DFT results

crystal  space group  functional  remark  calculated minimum direct G0W0 band gap without excitonic effects [eV]
Nd2GeBr2  P-3m1  G0W0@r²SCAN  4f levels left out  0.87